At the r²SCAN level, CaCu₂Ga₂ (space group P4/nmm, tetragonal) shows a Poisson ratio of 0.35, a density of 5.85 g/cm³ and a hydrostatic bulk modulus of 78.3 GPa.

According to r2SCAN+rVV10, AgSn2SeS3 (space group R-3m) has a Poisson ratio of 0.40 and a density of 5.19 g/cm³.